Within r2SCAN meta-GGA, TaW<sub>7</sub> (space group P4/mmm) is found to have a mean linear thermal expansion at 300 K of 4.2 ppm/K, a mean linear thermal expansion from 300 to 1000 K of 4.4 ppm/K, a fully quasi harmonic thermal expansion at 300 K of 4.3 ppm/K, a mean Gruneisen parameter at 300 K of 1.57, a thermal pressure at 300 K of 3.9 MPa/K and a zero point swelling of 0.17 % of volume.
F vacancy in Ca5(BO3)3F (space group Cm) was studied in r2SCAN with HSE06 band edges, where its unpaired electrons (charge +1) equals 0.00, its unpaired electrons (charge 0) equals 1 and its unpaired electrons (charge -1) equals 0.00.
C<sub>6</sub>O<sub>3</sub>N<sub>6</sub> (space group P2<sub>1</sub>) was studied in r2SCAN+rVV10 shifted to the HSE06 gap, where its refractive index at long wavelengths equals 1.84, its electronic permittivity equals 3.40, its refractive index at 589 nm equals 1.91, its birefringence at long wavelengths equals 0.408, its birefringence at 589 nm equals 0.466 and its Abbe number equals 18.
Within r2SCAN+rVV10, BaNiNpSe3 (space group Cmcm) is found to have a states at the Fermi level per eV per atom of its element (Ba 5d) of 0.11, a states at the Fermi level per eV per atom of its element (Ni 3d) of 1.15, a states at the Fermi level per eV per atom of its element (Np 6d) of 0.096, a states at the Fermi level per eV per atom of its element (Np 5f) of 0.52 and a states at the Fermi level per eV per atom of its element (Se 4p) of 0.14.
Sr<sub>2</sub>Pd<sub>3</sub>PtIn<sub>4</sub> (space group P-4m2) was studied in r2SCAN meta-GGA, where its states at the Fermi level per eV per atom of its element (Sr 4d) equals 0.44, its states at the Fermi level per eV per atom of its element (Pd 4d) equals 0.20, its states at the Fermi level per eV per atom of its element (Pt 5d) equals 0.32, its states at the Fermi level per eV per atom of its element (In 5s) equals 0.076 and its states at the Fermi level per eV per atom of its element (In 5p) equals 0.55.
AgSn<sub>2</sub>Se<sub>3</sub> (space group Immm) was studied in r2SCAN meta-GGA, where its formation energy equals -0.3 eV/atom.
CsInZnF6 (space group P312) was studied in DFT (PBEsol), where its computed smallest direct gap equals 4.370 eV.
Within DFT (PBEsol), V<sub>2</sub>MoCu (space group P4/mmm) is found to have a lowest optical phonon at the zone centre (negative if imaginary) of 157.4 cm⁻¹.
HfTa<sub>2</sub>Ru<sub>3</sub> (space group P4/mmm) was studied in r2SCAN meta-GGA, where its plasma frequency equals 4.67 eV, its rms Fermi velocity equals 4.06 ×10⁵ m/s, its resistivity times mean free path equals 10.3 ×10⁻¹⁶ Ω m², its lowest plasma frequency equals 4.08 eV, its highest plasma frequency equals 4.93 eV and its resistivity times mean free path along best axis equals 9.22 ×10⁻¹⁶ Ω m².
Within r2SCAN+rVV10, a Mo(110)/Si(110) stack is found to have a shortest distance across of 2.42 Å and an interface dipole of -0.147 eV.
Within DFT-LDA, Nb<sub>4</sub>AuGaC<sub>2</sub> (space group P-6m2) is found to have a density of states within about 0.2 eV of the Fermi level of 0.388 states/eV per atom.
Sn<sub>3</sub>AsSe<sub>2</sub> (space group I4/mmm) was studied in r2SCAN+rVV10, where its field gradient Vzz (As) equals -6.39 ×10²¹ V/m², its field gradient's asymmetry (As) equals 0.00, its quadrupole coupling size (As) equals 48.1 MHz, its highest NQR line (As) equals 24.0 MHz, its field gradient Vzz (Se) equals -2.94 ×10²¹ V/m² and its field gradient's asymmetry (Se) equals 0.00.
NaCaVO4 (space group Cmcm) was studied in r2SCAN meta-GGA, where its mean electron effective mass equals 2.60 m_e.
Within r2SCAN meta-GGA, Pt<sub>12</sub>ZnSn<sub>3</sub> (space group P4/mmm) is found to have a plasma frequency of 2.21 eV, a rms Fermi velocity of 2.52 ×10⁵ m/s, a resistivity times mean free path of 27.7 ×10⁻¹⁶ Ω m², a lowest plasma frequency of 1.30 eV, a highest plasma frequency of 2.55 eV and a resistivity times mean free path along best axis of 21.7 ×10⁻¹⁶ Ω m².
Within r2SCAN+rVV10 shifted to the HSE06 gap, KAg<sub>2</sub>InCl<sub>6</sub> (space group R3) is found to have an onset of direct absorption at 1 per μm of 3.93 eV, a computed onset above band gap of 0.71 eV, an onset of direct absorption at 10 per μm of 4.79 eV, a direct absorption at 589 nm of 0.00 per μm and an efficiency of an ideal solar cell 0.5 μm thick by direct absorption of 0.6 %.
the Cs<sub>2</sub>RbCo(CN)<sub>6</sub> (001) surface (space group P2<sub>1</sub>/c) (terminated by half a layer of Cs<sub>2</sub>N<sub>2</sub>, with C beneath) was studied in r2SCAN meta-GGA, where its surface energy equals 0.2 J/m2.
Within PET-MAD-S 1.6 (machine-learned potential), Ag<sub>3</sub>Cu (space group I4/mmm) is found to have a lowest optical phonon at the zone centre (negative if imaginary) of 105.6 cm⁻¹.
a hexagonal NbN(10-10)/KSmS<sub>2</sub>(10-14) stack was studied in r2SCAN+rVV10 (remark: this method failed a lab check: work of separation), where its work of separation equals 0.80 J/m².
Within r2SCAN meta-GGA, Ba<sub>2</sub>Rh<sub>3</sub>PdSn<sub>4</sub> (space group P-4m2) is found to have an elastic constant (C11) of 123 GPa, an elastic constant (C12) of 64.5 GPa, an elastic constant (C13) of 73.4 GPa and an elastic constant (C33) of 111 GPa.
Within r2SCAN meta-GGA, Ac<sub>3</sub>Pt<sub>4</sub>Si<sub>2</sub> (space group C2/m) is found to have a volume of 24 Å³/atom.
Within r2SCAN+rVV10, the (121) surface of PrInO3 (space group Pnma) is found to have a surface energy of 1.4 J/m2.
Mo2Be3B2 (space group C2/m) was studied in r2SCAN meta-GGA, where its states at the Fermi level equals 0.25 per eV per atom.
Within r2SCAN meta-GGA, Nb<sub>2</sub>WFe (space group P4/mmm) is found to have a site moments (Nb) of -0.31 μB, a site moments (W) of 0.10 μB and a site moments (Fe) of 2.21 μB.
NaAsTe<sub>2</sub> (space group C2) was studied in the RPA on a reaction (on r2SCAN's orbitals), where its energy to give off solid Te by the RPA equals 0.03 eV per Te atom.